Compound	Space group	Case	Theory	Remark	Result
tetragonal AlCd₃Ni₄	I4/mmm, No. 139	cell parameters taken from Pd₄Cd₃Al	r²SCAN	doubtful	ν_VRH 0.340; polycrystalline longitudinal sound velocity 3.272 km/s
cubic Cr₇Ge	Pm3̄, No. 200	-	r²SCAN	-	ν_VRH 0.303; polycrystalline longitudinal sound velocity 7.294 km/s; vt (polycrystal) 3.876 km/s; Debye temperature from elastic constants 568.8 K
cubic Au₂Nb	Fd3̄m, No. 227	-	r²SCAN	-	ν_VRH 0.424; polycrystalline longitudinal sound velocity 3.809 km/s; vt (polycrystal) 1.380 km/s; Debye temperature from elastic constants 177.7 K
cubic CoBa₄	Pm3̄m, No. 221	-	r²SCAN	-	ν_VRH 0.206; polycrystalline longitudinal sound velocity 2.230 km/s; vt (polycrystal) 1.357 km/s; Debye temperature from elastic constants 122.7 K
tetragonal Ga₂Ni₅Fe	I4/mmm, No. 139	-	GGA-PBEsol	-	ν_VRH 0.328; polycrystalline longitudinal sound velocity 5.780 km/s; vt (polycrystal) 2.922 km/s; Debye temperature from elastic constants 436.5 K
HfMnCoSn	F-43m	-	HISS	-	ν_VRH 0.213; polycrystalline longitudinal sound velocity 5.724 km/s; vt (polycrystal) 3.458 km/s; Debye temperature from elastic constants 465.1 K